First-principles data

When V₇Co (I4/mmm) is calculated with r2SCAN, the magnetisation is 0.013 T and the spin polarisation at Fermi level is 2 %. We ran r2SCAN with HSE06 band edges on magnesium on the mercury site (Mg(Hg)) in Hg₂P₂O₇·2H₂O (P1̄) (site 2i at 0.19 0.23 0.02) and found that its transition level above valence band (+1/0) is 0.90 eV and its transition level below conduction band (+1/0) is 2.88 eV. We ran r2SCAN+rVV10 on Ge4SeSTe2 (Pm) (1 + 1 superlattice) and found that its mean distance from Se to its 3 nearest neighbours is 2.594 Å and its mean distance from S to its 3 nearest neighbours is 2.466 Å. We ran r2SCAN on Ag₂Zn₃ (I4/mmm) and found that its bulk modulus is 104 GPa. When Ba₂Co₂Ge₂C (P1̄) is calculated with r2SCAN, the elastic constant (C45) is 0.5 GPa, the elastic constant (C46) is 5.9 GPa and the elastic constant (C56) is -3.1 GPa. We ran r2SCAN on Sr2CoRh2 (Immm) and found that its net magnetic moment is 0.00 μB per atom. We ran HSE06 (on a learned potential's structures, which DFT didn't relax again where its forces were small, with any size correction from that potential's own relaxations, and in HSE06's lattice) on LaLuTiO₅ (Pnma) (remark: here with no correction for the supercell's size) and found that its migration barrier for O by vacancies along the easiest path, by HSE06 is 0.34 eV. We ran HSE06 with spin–orbit coupling on holes in Pd3V2S8 (P-3m1) and found that its Seebeck coefficient at 300 K (doping 1e+18 per cm³) is 636 μV/K, its Seebeck coefficient at 300 K (doping 1e+19 per cm³) is 438 μV/K, its Seebeck coefficient at 300 K (doping 1e+20 per cm³) is 244 μV/K and its Seebeck coefficient at 300 K (doping 1e+21 per cm³) is 77 μV/K.